Computed values

Task: estimate the PBEsol result for wurtzite AlP.
Answer: unit cell volume (4 atoms) 82.13 Å³

Q: What does r2SCAN give for Mg5Pd6Cu (Immm)?
A: The unit-cell volume (24 atoms) is 363.8 Å³.

Task: estimate the MACE-MPA-0 (machine-learned potential) result for tetragonal Hg3Zn2S5 (I-4m2).
Answer: volume of the unit cell 482.2 Å³ and number of atoms in the cell 20

Q: What does optB88-vdW give for rock-salt HfC?
A: The volume of the unit cell is 100.5 Å³ and the number of formula units Z is 4.

Q: What does PBEsol give for monoclinic Cd7Al3 (C2/m)?
A: The unit cell volume (20 atoms) is 399.8 Å³.

Task: estimate the SevenNet-0 (machine-learned potential) result for rhombohedral Y2InAlO6 (R3).
Answer: unit-cell volume (hexagonal axes) 374.5 Å³ and number of formula units Z 3

Task: estimate the r2SCAN result for tetragonal ScZrNi4B4C2 (P4/mmm).
Answer: conventional cell volume (Z = 1) 120.5 Å³

Task: estimate the MACE-MPA-0 (machine-learned potential) result for tetragonal Pr2BiO2 (I4/mmm).
Answer: unit-cell volume 233.5 Å³, number of formula units Z 2 and volume per atom 23.35 Å³

Task: estimate the PBEsol result for orthorhombic AgBi (Cmcm).
Answer: unit cell volume 188.9 Å³ and number of formula units Z 4

Q: What does PET-OMat-S+D3(BJ) (machine-learned potential) give for Cd2HgMgTe4 (P1)?
A: The volume of the conventional unit cell is 274.9 Å³ and the number of atoms in the cell is 8.

Task: estimate the PBEsol result for tetragonal MgZn2S3 (I-4m2).
Answer: unit cell volume (12 atoms) 243.6 Å³

Q: What does PBEsol give for monoclinic SiGeN2O (P21)?
A: The volume of the unit cell is 128.9 Å³ and the number of atoms in the cell is 10.

Q: What does SevenNet-l3i5 (machine-learned potential) give for tetragonal Ba3NiN2O (P4/mmm)?
A: The cell volume V is 155.2 Å³ and the number of atoms in the cell is 7.

Task: estimate the r2SCAN result for cubic HfMn5 (F-43m).
Answer: unit cell volume 345.8 Å³, number of formula units Z 4 and volume per atom 14.41 Å³

Q: What does r2SCAN give for orthorhombic PdPt2Au (Pmmn)?
A: The conventional cell volume (8 atoms) is 125.5 Å³ and the volume per atom is 15.69 Å³.

Task: estimate the PBEsol result for hexagonal Pb3BPO3 (P63/mmc).
Answer: unit-cell volume 284.7 Å³ and number of formula units Z 2